Simulation summary

Task: estimate the DFT (r2SCAN) result for kyawthuite (BiSbO4) (C2/c).
Answer: cell volume V (24 atoms) 323.3 Å³ and volume per atom 13.47 Å³

Task: estimate the hybrid DFT (HSE06) result for TaSi2 (Cmcm).
Answer: unit-cell volume (12 atoms) 178.4 Å³ and volume per atom 14.87 Å³

Task: estimate the DFT (PBEsol) result for Ir3NiSi2 (P-4m2).
Answer: unit-cell volume (Z = 1) 84.37 Å³

Q: What does DFT (r2SCAN) give for AuCrGeS3 (Cmcm)?
A: The cell volume V is 460.1 Å³ and the number of atoms in the cell is 24.

Q: What does DFT (PBEsol) give for NaCl-type sodium iodide?
A: The unit-cell volume (8 atoms) is 263.3 Å³.

Q: What does DFT (PBEsol) give for Hg2ZnSe3 (I-4m2)?
A: The unit cell volume (12 atoms) is 319.9 Å³ and the volume per atom is 26.66 Å³.

Task: estimate the r2SCAN+rVV10 result for BaPa2S6 (P-31m).
Answer: unit cell volume 270.5 Å³ and number of atoms in the cell 9

Q: What does DFT (r2SCAN) give for Sc6InS3 (P21/m)?
A: The unit cell volume (Z = 2) is 413.2 Å³ and the volume per atom is 20.66 Å³.

Q: What does SevenNet-0 (machine-learned potential) give for MgCdZnO3 (Cm)?
A: The unit cell volume (Z = 4) is 330.0 Å³.

Q: What does r2SCAN+rVV10 give for actinium chloride (AcCl3) (P63/m)?
A: The volume of the conventional unit cell is 228.6 Å³ and the number of atoms in the cell is 8.

Task: estimate the PET-OMat-S (machine-learned potential) result for MgIn2S2Se2 (C2).
Answer: unit cell volume (14 atoms) 391.5 Å³

Task: estimate the PET-OMat-S (machine-learned potential) result for GaBP2 (P3m1).
Answer: conventional cell volume 64.08 Å³, number of atoms in the cell 4 and volume per atom 16.02 Å³

Q: What does AM05 give for mullite-type Bi2Ga4O9?
A: The cell volume V (30 atoms) is 395.4 Å³.

Task: estimate the Stillinger-Weber (force field) result for HgZnS2 (P3m1).
Answer: cell volume V 446.6 Å³ and number of formula units Z 5

Q: What does DFT (r2SCAN) give for Mg2ZnS3 (P63/mcm)?
A: The volume of the conventional unit cell (Z = 2) is 224.9 Å³.

Task: estimate the SevenNet-l3i5 (machine-learned potential) result for CaSc2SiO6 (Cc).
Answer: unit cell volume 514.8 Å³ and number of formula units Z 4